r2SCAN+D3(BJ) predicts that ordered Ta$_{0.5}$Nb$_{0.5}$S$_{2}$ (P$\bar{6}$m2, hexagonal) (1 + 1 superlattice) has a formation enthalpy of -1.3 eV/atom.
r2SCAN+rVV10 predicts that Tl3PmY2S6 (C2/m) has a formation enthalpy of -1.7 eV/atom.
vdW-DF-C09 predicts that beta-HgS (F-43m) has a formation enthalpy of -0.4 eV/atom. Experimentally, it has a formation enthalpy of -53.6 kJ/mol (black, cubic).
r2SCAN+rVV10 gives La3Bi7 (Cmmm) a formation enthalpy of -0.7 eV/atom.
DFT-r2SCAN gives a random alloy of Cu2Cd0.75Mn0.25GeS4 (Pmn21) a formation enthalpy of -0.5 eV/atom.
DFT-r2SCAN predicts that Y$_{10}$Sn$_{3}$Te$_{3}$ (P$\bar{6}$2m, hexagonal) has a formation enthalpy of -1.0 eV/atom.
r2SCAN+U gives Li$_{3}$W(PO$_{4}$)$_{2}$ (C2/m, monoclinic) a formation enthalpy of -2.4 eV/atom.
AM05 gives Mg$_{5}$Sn$_{3}$ (P4/mmm, tetragonal) (remark: doubtful: it includes the strain energy of another functional's geometry) a formation enthalpy of -0.1 eV/atom.
r2SCAN+rVV10 predicts that PuSnBr₅ (P2₁/m) has a formation enthalpy of -1.4 eV/atom.
r2SCAN+rVV10 gives NaSn$_{2}$As$_{2}$ (R$\bar{3}$m, rhombohedral) a formation enthalpy of -0.3 eV/atom.
DFT-r2SCAN predicts that Y2MgIr4Ge3 (P-4m2) has a formation enthalpy of -0.8 eV/atom.
DFT-r2SCAN gives Ta$_{4}$MoFe$_{3}$ (Pmmm, orthorhombic) a formation enthalpy of -0.1 eV/atom.
DFT-r2SCAN predicts that Y4InS3 (I4/mmm) has a formation enthalpy of -1.8 eV/atom.
DFT-r2SCAN gives TmNiGe2 (Cmcm) a formation enthalpy of -0.7 eV/atom.
r2SCAN+rVV10 predicts that a random substitutional alloy of GaS$_{0.5}$Te$_{0.5}$ (P6$_{3}$/mmc, hexagonal) has a formation enthalpy of -0.6 eV/atom.
DFT (LDA) predicts that AgAlSeTe (I2$_{1}$2$_{1}$2$_{1}$, orthorhombic) (remark: doubtful: it includes the strain energy of another functional's geometry) has a formation enthalpy of -0.4 eV/atom.
DFT-HSE06 gives wolframite InTaO4 (P2/c) a formation enthalpy of -2.4 eV/atom.
r2SCANh predicts that MnSb$_{2}$O$_{6}$ (P$\bar{3}$1m, trigonal) has a formation enthalpy of -1.7 eV/atom.
DFT-r2SCAN predicts that YAgO$_{2}$ (P6$_{3}$/mmc, hexagonal) has a formation enthalpy of -2.5 eV/atom.
DFT-r2SCAN predicts that MnFe$_{2}$GaN (C2/m, monoclinic) has a formation enthalpy of -0.2 eV/atom.
DFT-PBEsol gives NaPS$_{2}$ (C2/c, monoclinic) a formation enthalpy of -0.6 eV/atom.
r2SCAN+rVV10 predicts that ordered CuSe$_{0.2}$S$_{0.8}$ (R$\bar{3}$m, rhombohedral) has a formation enthalpy of -0.3 eV/atom.
DFT-PBEsol gives Y3InS (Pm-3m) a formation enthalpy of -1.0 eV/atom.
DFT-r2SCAN gives LaV$_{2}$O$_{6}$(IO$_{3}$) (Pbcm, orthorhombic) a formation enthalpy of -2.3 eV/atom.